crystal; symmetry; theory; formation energy from the elements [eV per atom]
LiPF; P-3m1; r2SCAN+rVV10; -2.04